Computed values

Crystal & Symmetry & Functional & Energy relative to the P1 ordering with 50% unlike pairs [meV atom⁻¹] \\
\hline
ZnGa2SeTe3 & No. 5 & DFT-HSE06 & -1.033 \\